r2SCAN with spin-orbit coupling gives zinc-blende InP (F-43m) a signed inversion gap at the r2SCAN level (positive if normal, negative if inverted) of 1.00 eV.